1. PdAlO2 (space group P63/mmc): DFT-r2SCAN energy above hull 0.0 meV/atom, cohesive energy 5.57 eV/atom, states at Fermi level 0.11 per eV per atom, unenhanced Sommerfeld coefficient 1.04 mJ/(mol K²), density 6.63 g/cm³
2. BaSr3Zn (space group C2/m): DFT-r2SCAN energy above hull 46 meV/atom, cohesive energy 1.82 eV/atom, states at Fermi level 0.72 per eV per atom, unenhanced Sommerfeld coefficient 8.50 mJ/(mol K²), density 3.10 g/cm³
3. ordered Hf0.6Zr0.4 (space group Cmcm): DFT-r2SCAN energy above hull 26 meV/atom, cohesive energy 6.09 eV/atom, states at Fermi level 0.68 per eV per atom, unenhanced Sommerfeld coefficient 1.60 mJ/(mol K²), density 10.45 g/cm³, formation energy with spin-orbit coupling 0.006 eV/atom
4. Pt3Ag3Au (space group P63/m): DFT-r2SCAN energy above hull 68 meV/atom, cohesive energy 4.16 eV/atom, states at Fermi level 0.42 per eV per atom, unenhanced Sommerfeld coefficient 6.93 mJ/(mol K²), density 16.05 g/cm³, formation energy with spin-orbit coupling 0.005 eV/atom